First-principles data

* perovskite LaRhO3, Rh-on-La antisite: HSE06 hybrid DFT transition level ε(0/−) measured from the VBM 1.42 eV, transition level ε(0/−) measured down from the CBM 0.71 eV
* Mg10Si3O14(OH)4 [Pnnm]: r2SCAN meta-GGA formation energy -2.70 eV atom⁻¹; vs measured: formation enthalpy = -9328 kJ/mol, or -2.762 eV/atom (superhydrous B, 298 K, drop-solution calorimetry)